Calculated properties

Tl2AgU2S6 (C2/m) by r2SCAN+rVV10 → net magnetization 0.27 μB/atom
IrPdSi2 (Pmc2_1), (010)-oriented surface, 12.1 Å thick layer by optB88-vdW → density of states within about 0.2 eV of the Fermi energy 0.225 states/eV per atom
Ag2BeSnSe4 (I-42m) by GW (G0W0@HSE06) → renormalisation factor Z at the valence-band maximum 0.76, quasiparticle weight at the conduction band minimum 0.78
Na6MnO4 (P6_3mc) by r2SCAN+U → rigidity modulus 26.0 GPa, Young's modulus (Y) 67.9 GPa, lateral contraction ratio ν 0.31, ρ_calc 2.88 g/cm^3, B 58.1 GPa, universal anisotropy index (5G_V/GR + KV/KR − 6) 0.30
Tl2PdClBr3 (Amm2), (010)-oriented surface, 15.2 Å thick layer by PET-OMat-S (machine-learned potential) → surface energy γ 0.12 J m-2
RbSrCl3 (Pnma) by HISS → computed smallest valence-to-conduction band gap at the same k-point 7.361 eV
Cs2GeCl6 (Fm-3m), As-on-Ge substitution by r2SCAN+rVV10 with HSE06 band edges → ZPL energy for electron capture by the +1 charge state 2.20 eV, E_rel (e⁻ capture at q = +1) 0.81 eV, mean phonon energy Eph for capture of an electron by the +1 charge state 36 meV, Huang–Rhys factor S (lower bound, electron capture, q = +1) 22.3, classical barrier height Eb for radiationless electron capture at defect charge +1 0.59 eV, Eem (radiative e⁻ capture, initial charge +1) 1.39 eV
La2RuAg (Amm2) by r2SCAN meta-GGA → average partial charge on lanthanum by Bader partitioning 1.17 e, average partial charge on ruthenium by Bader partitioning -1.26 e, average partial charge on silver by Bader partitioning -1.09 e
CsTl2AlF6 (R-3m) by r2SCAN meta-GGA → aluminum 3p occupation number per atom 0.5, DOS-weighted average of E − E_VBM over occupied Al 3p states -3.78 eV, fluorine 2p occupation number per atom 5.7, DOS-weighted average of E − E_VBM over occupied F 2p states -2.41 eV
Ca2LaSbO6 (Pc) by r2SCAN meta-GGA → magnitude of CQ(Sb) 31.9 MHz, highest-frequency Sb NQR line 8.97 MHz
Nb2V3Mo3 (Immm) by r2SCAN meta-GGA → reflectivity (450 nm) 58 %, reflectivity (550 nm) 63 %, reflectivity (633 nm) 63 %, reflectivity (650 nm) 63 %
Mo0.733Mn0.267B (Cmcm), random alloy by r2SCAN meta-GGA → mean abs. μ_spin in Mn spheres 2.85 Bohr magnetons
Ta4FePt (P4/mcc) by r2SCAN with spin–orbit coupling → magnetocrystalline anisotropy coefficient -3.44 MJ/m³, magnetocrystalline anisotropy energy -2.1 meV per magnetic atom, magnetization due to electron spin 0.08 T
Mg2TiO4 (C2/m), constrained to the Mg2ZrO4 lattice by CAM-B3LYP → computed smallest valence-to-conduction band gap at the same k-point 7.214 eV
VMo14Cr (P4/mmm) by r2SCAN meta-GGA → ε2 at 0.5 eV excluding the intraband (Drude) term 35, ε2 at 0.75 eV excluding the intraband (Drude) term 24, ε2 at 1 eV excluding the intraband (Drude) term 24, ε2 at 1.25 eV excluding the intraband (Drude) term 26, ε2 at 1.5 eV excluding the intraband (Drude) term 32, ε2 at 2 eV excluding the intraband (Drude) term 31
CaNi2(VO)2(PO4)4 (Pmc2_1) by r2SCAN+U → Λ50 (r2SCAN+U phonon BTE, 300 K) 14.1 nm, r2SCAN+U BTE 4ph share of heat-carrying phonon scattering at room temperature 13.8 %